Computed values

When Ni2Au (P-1) is calculated with r²SCAN, the atomic volume is 13.2 Å^3/atom.